r2SCAN+rVV10 gives monoclinic C10H10Cl4MnN2 (No. 15) a C11 of 43.7 GPa, a C12 of 16.1 GPa, a C13 of 33.6 GPa, a C22 of 56.6 GPa, a C23 of 15.0 GPa and a C33 of 49.8 GPa.
r²SCAN predicts that cubic SrLaAgIn (No. 216) has a C11 of 53.7 GPa, a C12 of 36.4 GPa and a C44 of 26.2 GPa.
r²SCAN predicts that tetragonal La5Zn4Ga (No. 123) has a C11 of 72.5 GPa, a C12 of 37.9 GPa, a C13 of 38.2 GPa, a C33 of 73.6 GPa, a C44 of 34.0 GPa and a C66 of 37.2 GPa.
r²SCAN gives monoclinic YCuC (No. 12) a C44 of 59.6 GPa, a C55 of 68.2 GPa, a C66 of 32.6 GPa, a C15 of -13.1 GPa, a C25 of 16.1 GPa and a C35 of 5.8 GPa.